DFT results

monoclinic Ba2SrCaS4 [P2/m], +2.25% strain along [100], no Poisson relaxation / HSE / calculated minimum direct energy gap 3.169 eV / strain-induced change in total energy 3.741 meV/atom / axial stress under uniaxial loading (tensile positive) 1.802 GPa
tetragonal In2Ga2BAs5 [I-4m2], uniaxial [110] strain of +3% / HISS / calculated minimum direct energy gap 0.817 eV / strain-induced change in total energy 5.681 meV/atom / axial stress under uniaxial loading (tensile positive) 2.762 GPa
orthorhombic BeCd4S2Se3 [Imm2] / HSE / calculated minimum direct energy gap 1.874 eV
trigonal InAl3N2P2 [P3m1], same cell size and shape as GaAl3N2P2 / HSE12s / calculated minimum direct energy gap 0.493 eV
triclinic HgGaAlS3Se [P1], (010)-plane biaxial strain: -2% / DFT-LDA / calculated minimum direct energy gap 1.493 eV
Be3Pb4S3Se4 [R3m] / HSE / calculated minimum direct energy gap 1.933 eV
triclinic C8H8OS2 [P-1] / DSH / calculated minimum direct energy gap 4.171 eV
trigonal NaSrSbCl6 [P312], same cell size and shape as NaCaSbCl6 / HLE17 / calculated minimum direct energy gap 3.992 eV
monoclinic InGa5N6 [C2] / HSE / calculated minimum direct energy gap 2.459 eV
tetragonal YCuOSe [P4/nmm], under 2.5 GPa pressure / DD-PBE0 / calculated minimum direct energy gap 2.442 eV [observed: YCuOSe (P4/nmm) at ambient pressure: optical gap 2.58 eV (polycrystal, bulk)]
3R-MoSSe [R3m] / PBE0 / calculated minimum direct energy gap 2.759 eV
3R-MoS2 / HSE06+D3(BJ) / calculated minimum direct energy gap 2.202 eV